DFT results

formula	symmetry	system	method	δ(Sn) relative to CaSnO3 or SnO2 [mm/s]	quadrupolar splitting for Sn [mm/s]	principal component of the electric field gradient at the tin site [×10²¹ V/m²]	Sn quadrupolar asymmetry parameter η_Q
orthorhombic Ni3Sn	Pmmn, No. 59	Mössbauer signal from 119Sn nuclei	r2SCAN	1.26	0.14	-1.71	0.32